We ran r2SCAN with hybrid band edges on a-Al₀.₉Sr₀.₁O₀.₈₈N₀.₃₈ on GaN (remark: a learned potential made the glass; this method failed a lab check: barrier for electrons) and found that its conduction band offset (CBO, Al₀.₉Sr₀.₁O₀.₈₈N₀.₃₈ minus GaN) is 1.945 eV.
We ran r2SCAN+rVV10 on AgHg₂AlTe₄ (I4̄2m) and found that its orientationally averaged effective hole mass (harmonic average) is 0.138 mₑ.
When Sc₂MnZnC (P4/mmm) is calculated with DFT-r2SCAN, the average interband ε₂ between 800 and 2500 nm is 17.
When Zr₂TiInN (P4/mmm) is calculated with DFT-r2SCAN, the volume-specific absorption cross-section σ_abs/V of a small sphere in H₂O (400–700 nm) is 12 μm²/μm³ and the volume-specific absorption cross-section σ_abs/V of a small sphere in H₂O (700–1350 nm) is 5.3 μm²/μm³.
When TiVWCo9 (R3m) is calculated with PBEsol+DMFT, the long-time d-shell moment in the paramagnet (maximum over sites) is 0.242 μ_B, the maximum instantaneous local moment of a d shell is 1.861 μ_B and the mass enhancement factor is 1.498.
When cubic PtP₂(100) on top of tetragonal Ba₂ZnN₂(001) is calculated with r2SCAN+rVV10, the work of separation per unit area is 1.35 J m-2, the d_min (film–substrate) is 1.68 Å and the interface dipole barrier is 4.43 eV.
We ran DFT-r2SCAN on BiO₂ (I4₁/amd) and found that its bismuth 6s density of states at the Fermi energy per eV per bismuth atom is 0.17, its bismuth 6p density of states at the Fermi energy per eV per bismuth atom is 0.031 and its oxygen 2p density of states at the Fermi energy per eV per oxygen atom is 0.22.
When RbInS₂ (C2/c) (structure relaxed with r2SCAN+rVV10) is calculated with PBE0, the calculated smallest valence-to-conduction band separation at the same k-point is 3.96 eV.
When Ba₃ScNb₂O₉ (P3̄m1) is calculated with DFT-r2SCAN, the barium 5d density of states at the Fermi energy per eV per barium atom is 0.058, the scandium 3d density of states at the Fermi energy per eV per scandium atom is 0.39, the niobium 4d density of states at the Fermi energy per eV per niobium atom is 1.25 and the oxygen 2p density of states at the Fermi energy per eV per oxygen atom is 0.043.
When Ca₃Ta₃VN₈ (R3̄m) is calculated with DFT-r2SCAN, the NN V–N separation is 2.09 Å, the NN Ta–N separation is 2.10 Å and the NN Ca–N separation is 2.40 Å.
We ran DFT-r2SCAN on CsLuO2 (P63/mmc) (on the lattice of RbLuO2) (remark: without LO-TO splitting) and found that its highest optical phonon frequency at Γ is 528 cm^-1.
We ran DFT-r2SCAN on BaPdF₅ (P1̄) and found that its effective mass of holes in a direction inclined at 4° to [101] is 1.4 mₑ, its valence-band hole effective mass at an angle of 23° to a is 11 mₑ and its hole effective mass mh* at 7° from the b* axis is 45 mₑ.